Simulation summary

When Cd₅S₂Se₂Te (R3m) is calculated with GGA-PBEsol, the cell volume (hexagonal axes) is 663.1 Å³ and the number of formula units Z is 3.